First-principles data

| formula | theory | unit cell volume (Z = 4) [Å³] |
|---|---|---|
| beta-Mg2Si | SevenNet-l3i5 (machine-learned potential) | 257.3 |